Simulation summary

With r²SCAN, we obtain for Y₂MgSn₂ (Immm) a formation energy of -0.67 eV per atom.